Calculated properties

We ran r2SCAN+rVV10 on Rb2PaBr2Cl4 in I4/mmm and found that its net magnetization is 0.11 μB/atom. We ran strained cells' stresses (r2SCAN+U) on rhombohedral La2MgNiO6 in R-3 and found that its longitudinal elastic constant supplied to AMSET is 270 GPa. When orthorhombic SrCaPdO3 in Imm2 is calculated with r2SCAN, the hole effective mass along [010] is 0.63 m_e and the effective hole mass parallel to a is 5.9 m_e. We ran r2SCAN+rVV10 on orthorhombic GaSeCl in Pnnm and found that its net magnetization is 0.00 μB/atom. When Ti3CN2 in P-3m1 is calculated with PET-OMAD-S (machine-learned potential), the atomic volume is 9.5 Å³/atom. When P substituting for C in Hf2CSb in R-3m (1 in 7) is calculated with r2SCAN+SOC, the average DOS within approximately ±0.4 eV of the Fermi level is 0.478 states/eV per atom. When Mg30ZnMnO32 in P4/mmm is calculated with r2SCAN+U, the local magnetic moment on Mn is 4.20 Bohr magnetons. When rhombohedral Sc4Ir2Cu in R-3m is calculated with r2SCAN, the ε_1 at 633 nm is 0.15 and the imaginary part of the dielectric function at 633 nm is 17. We ran r2SCAN on rhombohedral Ti3Pd2Al2 in R-3m and found that its color coordinate L* is 77, its CIELAB a* (+ red, − green) is -1, its color parameter b* is 4 and its CIELAB chroma is 4. When Rb2BeMnS4 in Fddd is calculated with r2SCAN+rVV10, the E_hull is 68 meV/atom, the E_coh is 3.80 eV/atom and the crystal density is 2.95 g/cm³. We ran r2SCAN on tetragonal BaIrInGe in P4/nmm and found that its R(450 nm) is 35 %, its R(550 nm) is 51 %, its R(633 nm) is 52 % and its R(650 nm) is 53 %. When cubic Sr6Mg23 in Fm-3m is calculated with r2SCAN, the E_hull is 0.0 meV/atom, the E_coh is 1.81 eV/atom and the crystal density is 2.18 g/cm³. We ran r2SCAN shifted to the HSE06 gap on trigonal Cu2GaRuO4 in P-3m1 and found that its static index of refraction (electronic only) is 2.76, its electronic part of the relative permittivity (ε_el) is 7.60, its optical constant n at 589 nm is 3.23, its long-wavelength Δn is 0.530, its refractive-index anisotropy at 589 nm is 1.087 and its direct absorption onset at α = 1 μm⁻¹ is 1.83 eV. We ran r2SCAN on trigonal ordered Cs0.5K0.5NaTe in P-3m1 and found that its enthalpy of formation is -1.20 eV/atom. We ran mBEEF on monoclinic TiTe2S in P2_1/m (remark: doubtful: it includes the strain energy of another functional's geometry) and found that its enthalpy of formation is -0.68 eV/atom. We ran PBEsol on monoclinic ordered In0.5Ga0.25Al0.25P0.75Sb0.25 in Cm (+1% (001) biaxial strain) and found that its lowest zone-center optical phonon frequency (negative if imaginary) is 56.51 cm⁻¹.